With r2SCAN+rVV10, we obtain for F₂O₆P₂Sn (#147) (at 600 kelvin) a median mean free path of heat carriers of 16 nm, a median group velocity of heat-carrying phonons of 3.1 km s⁻¹ and a median τph (heat carriers) of 4.5 ps.
Calculations on Ge₃Mg₂O₈ (#12) (at 300 kelvin) with DFT (r2SCAN) yield a median mean free path of heat carriers of 83 nm, a median group velocity of heat-carrying phonons of 4.7 km s⁻¹ and a median τph (heat carriers) of 15 ps.
With DFT (r2SCAN), we obtain for ReSTe (#216) (at 600 kelvin) a median mean free path of heat carriers of 58 nm, a median group velocity of heat-carrying phonons of 2.2 km s⁻¹ and a median τph (heat carriers) of 25 ps.
With DFT (r2SCAN), we obtain for Ca₃LiO₆Os (#167) (at 300 kelvin) a median mean free path of heat carriers of 20 nm, a median group velocity of heat-carrying phonons of 3.3 km s⁻¹ and a median τph (heat carriers) of 5.6 ps.
Calculations on Ag₂InO₄Y (#164) (at 300 kelvin) with DFT (r2SCAN) yield a median mean free path of heat carriers of 56 nm, a median group velocity of heat-carrying phonons of 2.9 km s⁻¹ and a median τph (heat carriers) of 18 ps.
Calculations on BeCdP₄Sn₂ (#82) (at 300 kelvin) with DFT (r2SCAN) yield a median mean free path of heat carriers of 390 nm, a median group velocity of heat-carrying phonons of 2.5 km s⁻¹ and a median τph (heat carriers) of 130 ps.
With DFT (r2SCAN), we obtain for Mn2Ga5 (P4/mbm) (at 300 K) a median mean free path of heat carriers of 8.6 nm, a median group velocity of heat-carrying phonons of 2.0 km s⁻¹ and a median τph (heat carriers) of 4.2 ps.
With r2SCAN+rVV10, we obtain for GeHgLi₂Se₄ (#121) (at 300 kelvin) a median mean free path of heat carriers of 12 nm, a median group velocity of heat-carrying phonons of 1.4 km s⁻¹ and a median τph (heat carriers) of 11 ps.
Calculations on CeKS₄Si (#4) (at 600 kelvin) with r2SCAN+rVV10 yield a median mean free path of heat carriers of 6.7 nm, a median group velocity of heat-carrying phonons of 2.0 km s⁻¹ and a median τph (heat carriers) of 2.9 ps.
With DFT (r2SCAN), we obtain for Al₂S₄Sr (#66) (at 600 kelvin) a median mean free path of heat carriers of 6.3 nm, a median group velocity of heat-carrying phonons of 2.9 km s⁻¹ and a median τph (heat carriers) of 2.2 ps.
With DFT (r2SCAN), we obtain for Tb2Ti2O5S2 (I4/mmm) (at 300 K) a median mean free path of heat carriers of 34 nm, a median group velocity of heat-carrying phonons of 3.1 km s⁻¹ and a median τph (heat carriers) of 11 ps.
Calculations on InS (#194) (at 300 kelvin) with r2SCAN+rVV10 yield a median mean free path of heat carriers of 68 nm, a median group velocity of heat-carrying phonons of 1.8 km s⁻¹ and a median τph (heat carriers) of 36 ps.